Zn at an interstitial site in SrBiO₃ (P2₁/c, monoclinic) was studied in r²SCAN, where its Zn binding energy (one added atom) equals -0.14 eV, its insertion voltage for a single Zn atom equals -0.07 V, its relaxation volume Ω_rel of an interstitial zinc atom equals 26.6 Å3 and its change in total magnetic moment of the cell on adding one Zn atom equals 0.00 μB.